Calculated properties

Q: What does r²SCAN give for Mg5PbBi2 [#164]?
A: The formation energy from the elements is -0.2 eV per atom.

Task: estimate the r²SCAN result for NbPdGe [#62].
Answer: formation energy from the elements -0.5 eV per atom

Task: estimate the r²SCAN result for Li3Ga2H8(BH4) [P1].
Answer: formation energy from the elements -0.2 eV per atom

Task: estimate the r²SCAN result for Pt2Sn3Te3 [#148].
Answer: formation energy from the elements -0.4 eV per atom